Computed values

| formula | theory | unit cell volume [Å³] | number of formula units Z | volume per atom [Å³] |
|---|---|---|---|---|
| scheelite-type HoVO<sub>4</sub> | PET-OMat-S (machine-learned potential) | 289.0 | 4 | 12.04 |